First-principles data

Crystal  Space group  Theory  Remark  Result
As₄Zr₃  #220  DFT (PBEsol)  -  unit cell volume (28 atoms) 526.2 Å³
AgBrHgS  #51  r²SCAN+D4  -  unit cell volume 424.2 Å³; number of formula units Z 4
As₂NdS₂Th  #99  DFT (PBE)  -  unit cell volume 135.7 Å³; number of formula units Z 1
MgCdHg2S4  I-42m  DFT (PBEsol)  -  unit cell volume 392.4 Å³; number of formula units Z 2
BrLiPbSe  #129  optB86b-vdW  -  unit cell volume (8 atoms) 209.7 Å³
MgTi3O4  C2/m  r²SCAN+U  -  unit cell volume (Z = 8) 682.2 Å³; volume per atom 10.66 Å³
NaYRu3Si3  P4/nmm  r2SCAN meta-GGA  -  unit cell volume 280.5 Å³; number of atoms in the cell 16; volume per atom 17.53 Å³
Al2SeS  P3m1  MACE-MPA-0+D3(BJ) (machine-learned potential)  -  unit cell volume (8 atoms) 187.5 Å³
iridium monosilicide (IrSi)  #221  DFT (PBEsol)  -  unit cell volume (2 atoms) 26.45 Å³; volume per atom 13.22 Å³
Sr3Zn2Sn2N6  R-3m  r²SCAN+rVV10  -  unit cell volume (hexagonal axes) 542.1 Å³; number of formula units Z 3
PdPtSi₂  #31  PET-MAD-S 1.6 (machine-learned potential)  -  unit cell volume 119.3 Å³; number of formula units Z 2
Cu₈NiSn₃  #63  r2SCAN meta-GGA  -  unit cell volume 665.3 Å³; number of atoms in the cell 48
AsCsMn₄Te₃  #63  r²SCAN+rVV10  -  unit cell volume 1187 Å³; number of atoms in the cell 36; volume per atom 32.97 Å³
Ba₂₄Ge₇O₄₀Ta  #119  r2SCAN meta-GGA  -  unit cell volume (Z = 2) 2516 Å³
BaLa2In2S7  Pbam  LAK  -  unit cell volume 620.6 Å³; number of formula units Z 2
AgCuGa2Se2Te2  C2  HISS  -  unit cell volume (Z = 2) 415.7 Å³
Al₂Se₂Te  #9  r²SCAN+rVV10  -  unit cell volume (Z = 4) 537.6 Å³; volume per atom 26.88 Å³
GeLa₃  #221  PET-MAD-S 1.6 (machine-learned potential)  -  unit cell volume 116.8 Å³; number of formula units Z 1
MnNd₂₂Os₇  #225  DFT (PBE)  -  unit cell volume (120 atoms) 3246 Å³
Au2Al2Se3S  Pm  PBEsol+D3(BJ)  doubtful: it relaxed to a cell whose proportions differ from the given one's by over 8%  unit cell volume 175.2 Å³; number of atoms in the cell 8; volume per atom 21.91 Å³
AlCu₂S₃SeTl  #1  GAM  -  unit cell volume (8 atoms) 181.3 Å³; volume per atom 22.66 Å³
defect chalcopyrite Al₂HgSe₄  #82  DFT (PBEsol)  -  unit cell volume 354.8 Å³; number of formula units Z 2
Au₂Ga₂MgSr  #164  SevenNet-0 (machine-learned potential)  -  unit cell volume (6 atoms) 132.2 Å³; volume per atom 22.04 Å³
PuI3  Cmcm  r²SCAN+D3(BJ)  -  unit cell volume (16 atoms) 600.1 Å³
(C₂H₆SBr)₂(TeBr₆)  #2  r²SCAN+D4  -  unit cell volume 507.3 Å³; number of formula units Z 1; volume per atom 18.79 Å³
ScCu2O4  I41/a  r2SCAN meta-GGA  -  unit cell volume (28 atoms) 275.8 Å³; volume per atom 9.851 Å³
N₂SSnY₄  #187  DFT (PBEsol)  -  unit cell volume 150.3 Å³; number of atoms in the cell 8
Al₆PtRu₅  #12  MACE-MPA-0 (machine-learned potential)  -  unit cell volume (Z = 2) 327.4 Å³
Mo₂Nb₂O₁₁  #14  r2SCAN meta-GGA  -  unit cell volume (Z = 2) 423.6 Å³
PdPtSc₂  #225  DFT-LDA  -  unit cell volume 268.9 Å³; number of formula units Z 4
Pt4Au  I4/m  r²SCAN+D3(BJ)  -  unit cell volume 154.7 Å³; number of atoms in the cell 10; volume per atom 15.47 Å³
Ni₂Pt₆Ta  #12  DFT (PBEsol)  -  unit cell volume 255.9 Å³; number of formula units Z 2